Calculated properties

HSE gives PbSnO3 (Pnma) a unit cell volume of 268.8 Å³ and a number of formula units Z of 4. GGA-PBEsol gives tetragonal ScAlP2 (P4/mmm) a unit cell volume (Z = 1) of 69.23 Å³. OFR2 gives ZrCuGa (P63/mmc) a unit cell volume (Z = 2) of 96.96 Å³ and a volume per atom of 16.16 Å³. PBEsol+D3 predicts that ZnSb2Te (R3m) has a unit cell volume (hexagonal axes) of 355.8 Å³, a number of formula units Z of 3 and a volume per atom of 29.65 Å³. HSE gives orthorhombic cobalt monoboride (Pnma) a cell volume V (8 atoms) of 59.33 Å³ and a volume per atom of 7.416 Å³. r²SCAN+rVV10 gives Li3GdI2Br4 (C2) a unit cell volume of 565.2 Å³, a number of atoms in the cell of 20 and a volume per atom of 28.26 Å³. r²SCAN gives V5Au (P-3c1) a cell volume (Z = 4) of 335.8 Å³. r²SCAN predicts that Cu4TiTe4 (R3m) has a cell volume V (hexagonal axes) of 635.3 Å³ and a number of atoms in the cell of 27. r²SCAN+rVV10 gives monoclinic aluminium arsenite (C2/c) a unit cell volume of 432.8 Å³ and a number of formula units Z of 8. rVV10 predicts that hexagonal Sc3Hf3MnSe2 (P-62m) has a cell volume of 178.1 Å³, a number of atoms in the cell of 9 and a volume per atom of 19.79 Å³. r²SCAN gives BeZn3TeS3 (R3m) a unit cell volume (hexagonal axes) of 485.8 Å³ and a number of formula units Z of 3. optB88-vdW predicts that orthorhombic lithium gallium disulfide has a cell volume (16 atoms) of 324.0 Å³.